With r2SCAN, we obtain for Ca$_{3}$Ni$_{4}$In$_{4}$ [I$\bar{4}$3m] a formation enthalpy of -0.36 eV/atom.
With r2SCAN+rVV10, we obtain for Sb$_{2}$Te$_{3}$ monolayer/IrTe$_{2}$ an energy per unit area to separate the interface into unrelaxed slabs of 0.344 J m⁻², a monolayer–substrate separation of 3.29 angstrom, a work function Φ of the contact of 5.01 eV and a VL shift on addition of the two-dimensional layer of -0.333 eV.
With PBEsol, we obtain for Sr$_{2}$AgSb [R$\bar{3}$m] a lowest zone-center optical phonon frequency (negative if imaginary) of 60.81 cm^-1.
With HSE06, we obtain for substitutional nickel on the aluminum site (Ni$_{Al}$) in amorphous Al$_{0.4286}$O$_{0.4286}$N$_{0.1429}$ (remark: this method failed its lab check in oxides; a learned potential made the glass; often metastable) a σ of ε(-1/-2) − E$_{VBM}$ over sites of 0.78 eV.
With r2SCAN, we obtain for HoAgSn(10$\bar{1}$2) [P6$_{3}$mc] (outermost layer a half layer of Ag, subsurface Sn) a work function of 4.09 eV.
With r2SCAN+rVV10, we obtain for Nb(110) on HfC(110) (rock salt structure) an equilibrium interfacial distance d$_{0}$ of 1.34 angstrom.
Calculations on VRh [Cmmm] with r2SCAN yield a degree of current spin polarization (negative when minority-spin dominated) of 0.00 %, a smallest principal plasma frequency of 2.99 eV, a largest principal value of the plasma frequency tensor of 4.36 eV, a ρ × λ of 16.5 10⁻¹⁶ Ω m², a ρλ along the best axis of 11.2 10⁻¹⁶ Ω m² and a product of bulk resistivity and mean free path along the least favourable axis of 22.3 10⁻¹⁶ Ω m².
With PET-OMat-S (machine-learned potential), we obtain for TaWCo$_{3}$ [Cc] a formation enthalpy of -0.06 eV/atom.
Calculations on NbVO4 [P2/c] with r2SCAN+U yield an average Bader charge of Nb of 2.87 e, an average Bader charge of V of 2.01 e and an average Bader charge of O of -1.22 e.
With r2SCAN+rVV10, we obtain for C$_{4}$H$_{5}$N$_{3}$O$_{5}$ [P$\bar{1}$] a formation energy relative to the convex hull of 313 meV per atom, an atomisation energy per atom of 4.70 eV/atom and a density ρ of 1.87 g cm⁻³.
Calculations on substitutional selenium on the arsenic site (Se$_{As}$) in Ge$_{2}$SiAs$_{3}$ [C2/m] (site multiplicity 4, Wyckoff letter i, coordinates 0.34, 0, 0.33) with HSE06 yield a trap level E$_{t}$ − E$_{v}$ (0/+) of 1.06 eV and a donor ionization energy (0/+) of 0.04 eV.
With LDA, we obtain for TiNi6Ga [P4/mmm] a computed E$_{g}$ of 0.00 eV.
With HSE06, we obtain for RbI$_{3}$ [Pnma] a computed E$_{g}$ of 2.58 eV.
With r2SCAN with spin–orbit coupling, we obtain for CdZn4O5 [I-4m2] (remark: The undoped crystal's own electrons and holes change the coefficient by 10 μV/K or more up to 10¹⁸ per cm³ at 600 K and up to 10¹⁹ at 900 K, and the second set's often at heavier doping and lower temperature too. Those values, of which some even have their sign reversed, hang on the gap, and on giving electrons and holes the same relaxation time. r2SCAN usually makes a gap too narrow. HSE06 gives these bands a gap of 1.88 eV) a S$_{undoped}$(600 K) of -488 μV K⁻¹ and a S$_{undoped}$(900 K) of -317 μV K⁻¹.
With r2SCAN+U, we obtain for Li4Fe2Ti3V3O16 [P1] a formation energy relative to the convex hull of 37 meV per atom and a density ρ of 4.06 g cm⁻³.
With r2SCAN, we obtain for Nb$_{2}$PtAu [I4/mmm] an unscreened Drude plasma energy of 6.20 eV, a minimum principal-axis bare plasma energy ħω_p,min of 5.74 eV, a lowest plasmon energy of 13.37 eV, a plasmonic figure of merit −ε′/ε″ at 633 nm of 0.50, a solar absorptivity of the opaque material of 35 % and a fraction of daylight transmitted by a 10-nm-thick film of 23 %.
With r2SCAN, we obtain for Zr$_{2}$Al$_{3}$Si$_{2}$ [C2/m] a plasma frequency ω$_{p}$ of 4.33 eV, a root-mean-square Fermi velocity of 5.66 ×10⁵ m/s, a bulk resistivity × electron mean free path of 15.9 ×10⁻¹⁶ Ω m², a minimum plasma frequency of 4.00 eV, a maximum plasma energy ħω_p of 4.56 eV and an electrical resistivity times electron mean free path (ρ·λ) for transport along the best axis of 14.5 ×10⁻¹⁶ Ω m².
With r2SCAN+rVV10, we obtain for LiF (100) with a PtGe (001) overlayer (remark: this method failed a lab check: work of separation) a work of interfacial separation of 0.262 J m⁻².
Calculations on the 99Ru nuclear gamma resonance (NGR) spectrum of HfTiRu [Imma] with r2SCAN yield a chemical isomer shift of Ru relative to ruthenium metal of 0.19 mm/s, a Ru quadrupole coupling constant of -0.85 mm/s, a V$_{zz}$(Ru) of -11.0 ×10²¹ V/m² and a Ru quadrupolar asymmetry parameter η$_{Q}$ of 0.05.
Calculations on LaRuGeO [P4/nmm] with r2SCAN+rVV10 yield a wavelength of the dip in reflectivity of 700 nm and a reflectance at the local minimum of the reflection spectrum of 22 %.
With r2SCAN+rVV10, we obtain for BaSb [P$\bar{6}$2m] a formation enthalpy of -1.22 eV/atom.
Calculations on D022 NbAl$_{3}$ [I4/mmm] with rVV10 yield a formation enthalpy of -0.42 eV/atom.
With r2SCAN, we obtain for RhAl6Si2 [P-62m] an orbital-resolved DOS at E$_{F}$ for Rh 4d (eV⁻¹ per Rh atom) of 0.11, an orbital-resolved DOS at E$_{F}$ for Al 3p (eV⁻¹ per Al atom) of 0.11 and an orbital-resolved DOS at E$_{F}$ for Si 3p (eV⁻¹ per Si atom) of 0.14.
Calculations on La5Al3 [I4/mcm] with r2SCAN yield a net magnetization of 0.04 μB/atom.
Calculations on Na2Mg3Cl8 [R-3m] with HSE06 yield a computed E$_{g}$ of 6.58 eV.
Calculations on Mg$_{3}$CdS$_{4}$(0 0 1) [I4/mmm] (against: water) with HSE06, as a correction to r2SCAN+rVV10 yield a surface HSE06-calculated ionization energy (IE) of 5.37 eV and a depth of the HSE06 conduction band minimum below the vacuum level of 3.42 eV.
With r2SCAN+D3(BJ)-ATM, we obtain for Bi2STeCl2 [P3m1] (+1% uniaxial strain along [0001]) a computed E$_{g}$ (direct) of 1.343 eV.
With r2SCAN, we obtain for VFe$_{4}$AlSi$_{2}$ [R$\bar{3}$m] a static relative permittivity of 55.1.
Calculations on Mn2PdS4 [Fd-3m] with r2SCAN yield an interband contribution to ε$_{2}$ at 0.5 eV of 33, an interband contribution to ε$_{2}$ at 0.75 eV of 27, an interband contribution to ε$_{2}$ at 1 eV of 23, an interband contribution to ε$_{2}$ at 1.25 eV of 20, an interband contribution to ε$_{2}$ at 1.5 eV of 15 and an interband contribution to ε$_{2}$ at 2 eV of 11.
With PBEsol+SOC, we obtain for GdOCl [P4/nmm] a net magnetization of 2.32 μB/atom.
Calculations on CaFeNiAs$_{2}$ [I$\bar{4}$m2] with r2SCAN yield a computed E$_{g}$ of 0.00 eV.
With r2SCAN, we obtain for the 119Sn nuclear gamma resonance (NGR) spectrum of Tb$_{2}$Au$_{2}$Sn [P4/mbm] a Sn isomer shift δ (vs. CaSnO$_{3}$ or SnO$_{2}$) of 1.97 mm/s, a quadrupole splitting ΔE$_{Q}$ of Sn of -0.22 mm/s, a V$_{zz}$(Sn) of 2.68 ×10²¹ V/m² and a Sn quadrupolar asymmetry parameter η$_{Q}$ of 0.00.